DFT results

r²SCAN gives Li2Ba2AsBi (P-6m2, hexagonal) a unit cell volume of 182.0 Å³ and a number of atoms in the cell of 6.

SevenNet-l3i5+D3(BJ) (machine-learned potential) gives trigonal tellurium a unit cell volume of 96.44 Å³ and a number of atoms in the cell of 3.

r²SCAN predicts that Cu3Ti4Te8 (P-3m1) has a unit cell volume (15 atoms) of 349.1 Å³ and a volume per atom of 23.27 Å³.

r2SCAN+rVV10 gives Cu2RuTe3 (Cmc21, orthorhombic) a unit cell volume (Z = 4) of 493.7 Å³.

PET-OMat-S (machine-learned potential) predicts that Na2PbSnCl6 (R3, rhombohedral) has a unit cell volume (hexagonal axes) of 891.8 Å³, a number of formula units Z of 3 and a volume per atom of 29.73 Å³.

SevenNet-0 (machine-learned potential) predicts that Sr2ZrTiO6 (P4/mcc, tetragonal) has a unit cell volume of 267.0 Å³, a number of formula units Z of 2 and a volume per atom of 13.35 Å³.

r2SCAN+D3(BJ) gives C7H8O2Te (P-1, triclinic) a unit cell volume (36 atoms) of 381.1 Å³.

r2SCAN+rVV10 gives YPt2Si2 (I4/mmm) a unit cell volume of 169.6 Å³, a number of atoms in the cell of 10 and a volume per atom of 16.96 Å³.

GGA-PBEsol gives Ti3V3MoCo (R3, rhombohedral) a unit cell volume (hexagonal axes) of 335.7 Å³ and a number of atoms in the cell of 24.

GGA-PBE predicts that NaMnCrF6 (R3, rhombohedral) has a unit cell volume (hexagonal axes, Z = 3) of 371.5 Å³.

r²SCAN predicts that LiMn3O6 (Cm, monoclinic) has a unit cell volume of 190.0 Å³ and a number of formula units Z of 2.

r²SCAN predicts that BaLa2Zn3 (P4/mmm, tetragonal) has a unit cell volume (Z = 1) of 171.5 Å³.

GGA-PBEsol gives scheelite strontium tungsten oxide a unit cell volume of 347.7 Å³ and a number of formula units Z of 4.

HSE06+D3 gives HfPt2S2Se4 (C2/m) a unit cell volume of 398.2 Å³ and a number of formula units Z of 2.

r²SCAN predicts that Na2InAsIBr5 (P1, triclinic) has a unit cell volume of 328.8 Å³ and a number of atoms in the cell of 10.

r²SCAN gives Zr3Co8Ir (R3m, rhombohedral) a unit cell volume (hexagonal axes, Z = 3) of 484.9 Å³.

PET-OMAD-S (machine-learned potential) gives Al3BN2P2 (P-4m2) a unit cell volume (Z = 1) of 102.5 Å³ and a volume per atom of 12.81 Å³.

r2SCAN+D3(BJ)-ATM gives kotulskite (palladium monotelluride) (P63/mmc, hexagonal) a unit cell volume (4 atoms) of 85.87 Å³.

GGA-PBEsol predicts that Hf2Ge (I4/mcm, tetragonal) has a unit cell volume of 224.8 Å³, a number of atoms in the cell of 12 and a volume per atom of 18.73 Å³.

PET-OMat-S (machine-learned potential) gives GdY (R-3m, rhombohedral) (remark: not the ground state) a unit cell volume (hexagonal axes, Z = 3) of 195.7 Å³ and a volume per atom of 32.62 Å³.

r2SCAN+D4 gives hexagonal Bi2Ge2Te5 (P-3m1, trigonal) a unit cell volume of 281.7 Å³ and a number of atoms in the cell of 9.

RPBE predicts that ZrSnS3 (Pnma, orthorhombic) (remark: it relaxed far from the starting structure) has a unit cell volume of 705.2 Å³, a number of formula units Z of 4 and a volume per atom of 35.26 Å³.

TM gives TiRu2Ge (Fm-3m, cubic) a unit cell volume of 219.8 Å³, a number of formula units Z of 4 and a volume per atom of 13.74 Å³.

r²SCAN predicts that Li3AgO2 (Iba2, orthorhombic) has a unit cell volume of 253.0 Å³ and a number of atoms in the cell of 24.

r²SCAN gives wurtzite MgO (P63mc) a unit cell volume of 46.94 Å³, a number of atoms in the cell of 4 and a volume per atom of 11.73 Å³.

r²SCAN predicts that Zr4N3H (R3m, rhombohedral) has a unit cell volume (hexagonal axes, Z = 3) of 295.0 Å³ and a volume per atom of 12.29 Å³.

r2SCAN+rVV10 predicts that GeAs4Te8 (F-43m, cubic) has a unit cell volume (Z = 4) of 1628 Å³.

HSE predicts that RuAl (ruthenium monoaluminide) (Amm2, orthorhombic) has a unit cell volume (12 atoms) of 181.8 Å³.

GGA-PBE gives Mg3ZnO4 (Pm-3m, cubic) a unit cell volume of 78.07 Å³ and a number of atoms in the cell of 8.

GGA-PBEsol predicts that IrCo2CuAl2 (P-4m2, tetragonal) (remark: not the ground state) has a unit cell volume (6 atoms) of 89.34 Å³.

SevenNet-l3i5 (machine-learned potential) gives Ta3Nb2Ag (P4/mmm, tetragonal) (remark: doubtful: it relaxed to a cell whose proportions differ from the given one's by over 8%) a unit cell volume (Z = 1) of 109.9 Å³ and a volume per atom of 18.32 Å³.

r²SCAN predicts that Ba5Sc6O14 (Cmc21) has a unit cell volume (Z = 4) of 1839 Å³.